Calculated properties

We ran MACE-MPA-0 (machine-learned potential) on rock salt ytterbium monoxide and found that its unit cell volume is 103.5 Å³ and its number of formula units Z is 4.
We ran GGA-PBE on CoPd2 [Immm] and found that its unit cell volume (6 atoms) is 84.36 Å³.
We ran r²SCAN on BaInBrF [Cmcm] and found that its unit cell volume (Z = 8) is 910.7 Å³.
When LaPdGe2Sn [I4mm] is calculated with PET-OMat-S (machine-learned potential), the unit cell volume (10 atoms) is 225.2 Å³.
When InZr<sub>2</sub>TiN<sub>5</sub> [P6<sub>3</sub>/mmc, No. 194] is calculated with r²SCAN, the unit cell volume is 245.3 Å³ and the number of atoms in the cell is 18.
We ran r²SCAN+rVV10 on Rb2PtCl4 [P4/mmm] and found that its unit cell volume (Z = 1) is 217.8 Å³.
We ran AM05 on TaPd<sub>8</sub> [I4/mmm, No. 139] and found that its unit cell volume is 263.5 Å³ and its number of atoms in the cell is 18.
We ran EAM (force field) on L10 NiFe [P4/mmm] and found that its unit cell volume (2 atoms) is 20.64 Å³ and its volume per atom is 10.32 Å³.
When gold(I) chloride [P6<sub>3</sub>mc, No. 186] is calculated with GGA-PBE (remark: doubtful: it relaxed to a cell whose proportions differ from the given one's by over 8%), the unit cell volume is 97.93 Å³ and the number of formula units Z is 2.
When Ba<sub>4</sub>PbTeSe<sub>4</sub> [I4/m, No. 87] is calculated with GGA-PBEsol, the unit cell volume is 699.7 Å³ and the number of formula units Z is 2.
When Mn<sub>5</sub>Co<sub>6</sub>Al [Cmmm, No. 65] is calculated with SevenNet-l3i5 (machine-learned potential), the unit cell volume (Z = 2) is 280.6 Å³ and the volume per atom is 11.69 Å³.
When Hf<sub>3</sub>TaRh [I4mm, No. 107] is calculated with r²SCAN, the unit cell volume (Z = 2) is 192.2 Å³.
We ran r²SCAN on MnAlB [C2/m] and found that its unit cell volume (12 atoms) is 123.4 Å³ and its volume per atom is 10.29 Å³.
When CdMgZn2Te4 [I-4] is calculated with LDA, the unit cell volume (16 atoms) is 482.8 Å³.
We ran r²SCAN+D3(BJ) on YLu<sub>2</sub>AlLa<sub>12</sub>O<sub>4</sub> [Pmm2, No. 25] and found that its unit cell volume is 534.4 Å³ and its number of atoms in the cell is 20.
We ran r²SCAN on Y<sub>6</sub>MgNi<sub>2</sub> [Immm, No. 71] and found that its unit cell volume (36 atoms) is 933.1 Å³.